DFT results

| compound | theory | remark | result |
|---|---|---|---|
| film of fcc Pt(100) on tetragonal ScVO4(101) | r2SCAN+rVV10 | this method failed a lab check: work of separation | work of separation 1.14 J/m² |
| film of cubic CdSe(110) on cubic SnTe(110) | r2SCAN+rVV10 | - | work of separation 0.615 J/m²; shortest distance across 2.91 Å; interface dipole 0.215 eV |
| film of hexagonal ScB2(11-20) on orthorhombic AlGaN2(100) [wurtzite (11-20)] | r2SCAN+rVV10 | this method failed a lab check: work of separation | work of separation 2.93 J/m² |
| film of cubic KBr(100) on chalcopyrite AgAlTe2(101) | r2SCAN+rVV10 | - | work of separation 0.248 J/m²; shortest distance across 2.44 Å; interface dipole -1.49 eV |
| film of cubic DyH2(110) on rhombohedral GeTe(11-20) | r2SCAN+rVV10 | this method failed a lab check: work of separation | work of separation 1.43 J/m² |
| Rh(111) on a Ga2O3(0001) (corundum structure) substrate | r2SCAN+rVV10 | this method failed a lab check: a work of adhesion's change between two substrates | work of separation 1.57 J/m²; work of adhesion (at most twice the metal's surface energy) 1.57 J/m²; contact angle 114 degrees |
| Cu(111) on ScB2(10−11) (aluminium diboride structure) | r2SCAN+rVV10 | - | work of separation 3.08 J/m²; work of adhesion (at most twice the metal's surface energy) 3.08 J/m²; contact angle 49 degrees; spacing 1.87 Å |
| film of hexagonal TaSi2(10-10) on hexagonal BeO(11-20) | r2SCAN+rVV10 | this method failed a lab check: work of separation | work of separation 0.93 J/m² |
| Ru(0001) on an YF3(010) (β-YF3 structure) substrate | r2SCAN+rVV10 | this method failed a lab check: a work of adhesion's change between two substrates | work of separation 0.46 J/m²; work of adhesion (at most twice the metal's surface energy) 0.46 J/m²; contact angle 149 degrees |
| film of half-Heusler YNiSb(110) on rhombohedral ZnSnO3(11-20), coincidence cell 2 | r2SCAN+rVV10 | - | work of separation 2.06 J/m²; shortest distance across 1.93 Å; interface dipole -1.91 eV |
| film of rhombohedral MgTiO3(10-14) on rhombohedral NdAlO3(11-20) | r2SCAN+rVV10 | - | work of separation 1.83 J/m²; shortest distance across 1.84 Å; interface dipole -0.41 eV |
| Pm-3m TmTl(110) on Im-3m Li(110) | r2SCAN+rVV10 | - | work of separation 1.39 J/m²; shortest distance across 2.75 Å; contact potential 0.610 eV |
| P4/mbm YB4(100) on P6/mmm YGa2(11-20) | r2SCAN+rVV10 | - | work of separation 3.78 J/m²; shortest distance across 2.05 Å; contact potential -0.70 eV |
| Pm-3m MgPd(110) on Pm-3m LaZn(110) | r2SCAN+rVV10 | - | work of separation 2.04 J/m²; shortest distance across 2.59 Å; contact potential 1.07 eV |
| RuAl(110) on a HfO2(−111) (baddeleyite structure) substrate | r2SCAN+rVV10 | this method failed a lab check: a work of adhesion's change between two substrates | work of separation 1.49 J/m²; work of adhesion (at most twice the metal's surface energy) 1.49 J/m²; contact angle 117 degrees |
| film of cubic TiN(100) on rhombohedral Sb2Te3(0001) | r2SCAN+rVV10 | this method failed a lab check: work of separation | work of separation 0.607 J/m² |